SrRh$_3$Zn$_2$ [P6/mmm, #191]
functional: r2SCAN
volume: 17.4 Å³ per atom

Ba$_4$PdAu [P4/mmm, #123]
functional: r2SCAN
mean Bader charge (Ba): 0.98 e
mean Bader charge (Pd): -1.94 e
mean Bader charge (Au): -1.97 e

RbHoSe$_2$(10$\bar{1}$4)/Th$_3$N$_4$(0001) interface
functional: r²SCAN+rVV10
work of separation: 0.735 J/m²
shortest distance across: 2.26 Å
interface dipole: -0.179 eV

CaAl2O(BO3)2 [R-3c], neutral O vacancy, site 6a at 0 0 0.25, O-rich
functional: r2SCAN
formation energy: 5.91 eV

N$_3$SO$_2$F [Cc, #9]
functional: r²SCAN+rVV10
volume: 13.6 Å³ per atom

Ti$_3$B$_2$O [C2/m, #12]
functional: PBEsol
density of states within about 0.4 eV of the Fermi level: 0.291 states/eV per atom

K2Zn(H2P2O7)2·2H2O [P-1], Zn on K's site, in the growth that favours it most
functional: r²SCAN with HSE06 band edges
formation energy with Fermi level in mid gap: 2.36 eV

antifluorite K$_2$Te, tellurium monovacancy (VTe), at the chemical potential limit most favorable to the defect
functional: r²SCAN+rVV10 with HSE06 band edges
remark: further charges may be stable
formation energy with Fermi level at valence band top (charge +2): -2.53 eV
formation energy with Fermi level at valence band top (charge +1): -1.64 eV
formation energy with Fermi level at valence band top (charge 0): 0.52 eV

Sr$_6$HfO$_8$ [Fm$\bar{3}$m, #225]
functional: r2SCAN
highest polar longitudinal frequency: 515 cm-1

Ti$_{10}$PdPt [C2/m, #12]
functional: r²SCAN-L
remark: doubtful: it includes the strain energy of another functional's geometry
formation energy: -0.23 eV per atom

CuSiO3 [Pmma], double counting: following, bands: r2scan, kelvin: 600
functional: r²SCAN+DMFT at 600 K
magnetic ions' share of the states at the poorer edge of the gap by DMFT, taken as 0 if there is no gap or a wide band sets it: 44 %

orthorhombic Cu$_2$ZnSiSe$_4$, calculated at 300 K
functional: r2SCAN
lattice thermal conductivity (a): 5.0 W/(m K)
lattice thermal conductivity (b): 4.3 W/(m K)
lattice thermal conductivity (c): 5.4 W/(m K)

Hf$_2$VTe$_2$ [I4/mmm, #139]
functional: r²SCAN+rVV10
calculated band gap: 0.00 eV

MgZrIr [Pnma]
functional: r2SCAN
nearest neighbours (Mg–Ir): 2.66 Å
nearest neighbours (Zr–Ir): 2.69 Å

antiperovskite Sr$_3$PbO, -2% biaxial strain parallel to (110)
functional: r²SCAN+rVV10
energy relative to the unstrained cell: 7.912 meV/atom
mean in-plane stress, positive in tension: -2.453 GPa

Sr$_2$CuAl$_2$ [Immm, #71]
functional: r2SCAN
absorption of a small sphere in water (400 to 700 nm): 22 μm²/μm³
absorption of a small sphere in water (700 to 1350 nm): 5.3 μm²/μm³

melilite-type Ca$_2$ZnGe$_2$O$_7$
functional: GW (G0W0 from r²SCAN)
calculated least direct gap: 5.97 eV
quasiparticle weight at valence top: 0.79
quasiparticle weight at conduction bottom: 0.85
calculated band gap with spin-orbit coupling: 5.97 eV
calculated least direct gap with spin-orbit coupling: 5.97 eV

TiGe$_2$O$_6$ [P4$_2$/mnm, #136], temperature: 300
functional: Boltzmann equation in PET-MAD, on a structure that the potential relaxed and DFT didn't
mean lattice thermal conductivity at 300 K by the Boltzmann equation in a learned potential: 19.86 W/(m K)
lattice thermal conductivity in its best direction at 300 K by the Boltzmann equation in a learned potential: 23.98 W/(m K)
lattice thermal conductivity in its worst direction at 300 K by the Boltzmann equation in a learned potential: 17.81 W/(m K)
ratio of the best direction's lattice thermal conductivity to the worst's at 300 K by the Boltzmann equation in a learned potential: 1.35
mean lattice thermal conductivity with one isotope of each element at 300 K by the Boltzmann equation in a learned potential: 20.29 W/(m K)
mean width of the phonons, as a share of their frequency, at 300 K by the Boltzmann equation in a learned potential: 1.52 %

PbBi$_3$ [C2/m, #12]
functional: r²SCAN+rVV10
spin polarisation of the current, negative for the minority spin: 0.00 %
root-mean-square Fermi velocity: 5.25 10⁵ m/s
lowest plasma frequency of any direction: 1.94 eV
resistivity times mean free path: 59.0 10⁻¹⁶ Ω m²
resistivity times mean free path, along the best axis: 53.1 10⁻¹⁶ Ω m²
resistivity times mean free path, along the worst axis: 71.2 10⁻¹⁶ Ω m²

Sr2ZnAl7 [P-4m2]
functional: r2SCAN
colour CIELAB (L*): 82
colour CIELAB (a*): 1
colour CIELAB (b*): -3
colour CIELAB (C*): 3

P63/mmc Re(10-10) on Pna21 LiB3O5(210)
functional: r²SCAN+rVV10 with HSE06 band edges
remark: this method failed a lab check: a barrier's change between two metals on one substrate
electron barrier: 3.02 eV
hole barrier: 5.40 eV

moncheite (PtTe$_2$), +1% uniaxial strain parallel to [11$\bar{2}$0]
functional: PET-OMat-S (machine-learned potential)
lowest optical phonon at the zone centre (negative if imaginary): 106.5 cm⁻¹

Sc2Ni12As7 [P-6]
functional: r2SCAN
plasma frequency: 1.77 eV
rms Fermi velocity: 1.65 ×10⁵ m/s
resistivity times mean free path: 29.2 ×10⁻¹⁶ Ω m²
lowest plasma frequency: 1.13 eV
highest plasma frequency: 2.62 eV
resistivity times mean free path along best axis: 14.7 ×10⁻¹⁶ Ω m²

CoRh$_2$ [Cm, #8]
functional: r²SCAN with spin–orbit coupling
magnetic anisotropy constant: 0.32 MJ/m³
magnetic anisotropy energy: 0.077 meV per magnetic atom
magnetic anisotropy field: 0.81 T
magnetic hardness parameter: 0.64
bound on the energy product: 193 kJ/m³
spin magnetisation: 0.98 T